MACE-MPA-0 (machine-learned potential) run on HfZr2S6 (P-3m1, #164) finished: cell volume V (9 atoms) = 165.8 Å³
PET-OMAD-S (machine-learned potential) run on Ga6AsSb5 (P3m1) finished: conventional cell volume (12 atoms) = 330.3 Å³
r2SCAN run on Ca2Ag2Zn (Immm) finished: volume of the conventional unit cell (Z = 2) = 236.3 Å³
r2SCAN run on AgSO4 (I-4, #82) finished: volume of the unit cell (Z = 2) = 160.9 Å³
r2SCAN run on LaYMg2 (P4/mmm) finished: unit cell volume = 118.2 Å³, number of formula units Z = 1, volume per atom = 29.55 Å³
r2SCAN run on Fe3Co4Ni3 (P3m1, #156) finished: unit cell volume = 110.5 Å³, number of atoms in the cell = 10, volume per atom = 11.05 Å³
r2SCAN run on NiPt9Cu2 (P4/mmm) finished: unit-cell volume = 172.6 Å³, number of formula units Z = 1
PET-OMat-S (machine-learned potential) run on Hf3W (Immm) finished: volume of the conventional unit cell (8 atoms) = 164.7 Å³, volume per atom = 20.59 Å³
LDA run on Ag3TaS2Te2 (Cmm2, #35) finished: unit cell volume (Z = 2) = 437.2 Å³
PBE run on Nb3CN2 (Immm, #71) finished: unit-cell volume = 131.9 Å³, number of formula units Z = 2
PET-MAD-S 1.6 (machine-learned potential) run on Ti4MoWC4 (Pm, #6) finished: volume of the conventional unit cell = 116.1 Å³, number of formula units Z = 1, volume per atom = 11.61 Å³
LDA run on ZrWSe3Te (P3m1, #156) finished: conventional cell volume (Z = 1) = 132.6 Å³
r2SCAN+U run on Ca16Cr15NbO48 (P-1) finished: unit-cell volume (80 atoms) = 848.8 Å³
HSE06 run on BaIn2Te4 (Cccm, #66) finished: unit cell volume = 1087 Å³, number of formula units Z = 4, volume per atom = 38.82 Å³
GFN1-xTB (tight binding) run on GeSi3 (P3m1) finished: unit-cell volume = 90.21 Å³, number of atoms in the cell = 4
MACE-MPA-0 (machine-learned potential) run on orthorhombic Ba2In2O5 finished: volume of the unit cell = 640.5 Å³, number of formula units Z = 4, volume per atom = 17.79 Å³